1. dolomite (CaMgC₂O₆), O vacancy defect (VO): HSE06 double donor level (2+/+) above E_v 2.40 eV, double donor level (2+/+) below E_c 4.81 eV, donor level (+/0) above E_v 2.75 eV, donor level (+/0) below E_c 4.46 eV, acceptor level (0/−) above E_v 6.07 eV, acceptor level (0/−) below E_c 1.14 eV